Computed values

compound & symmetry & functional & remark & magnetic moment per formula unit [μB] \\
\hline
Zr3Se5 & C2/m & r2SCAN+rVV10 & - & 0.00 \\
PtSi$_4$P$_2$ & C2/m, No. 12 & HSE06 hybrid DFT & - & 0.00 \\
Ra$_3$OsO$_7$ & P4/mbm, No. 127 & r2SCAN meta-GGA & - & 0.00 \\
NaLiMg2Al(PO4)3 & Iba2 & r2SCAN meta-GGA & - & 0.00 \\
pyrite-type RuO$_2$ & - & LAK & in its own antiferromagnetic order & 0.00 \\
Sc$_2$OS & P6$_3$/mmc, No. 194 & r2SCAN+rVV10 & - & 0.00 \\
Zr$_2$Ga$_3$ & Fdd2, No. 43 & DFT (PBEsol) & - & 0.00 \\
Hf$_3$V$_2$N$_5$ & Immm, No. 71 & r2SCAN meta-GGA & doubtful; another spin order may be lower & 3.52 \\
Mn$_2$ZrTiO$_6$ & R3, No. 146 & DFT (PBE) & - & 0.00 \\
Cu$_3$TaSe$_2$S$_2$ & P-4m2, No. 115 & DFT (PBE) & - & 0.00 \\
Co2As & P-62m & r2SCAN meta-GGA & - & 1.11 \\
VCrNbC3 & C2 & HSE06 hybrid DFT & another spin order may be lower & 2.28 \\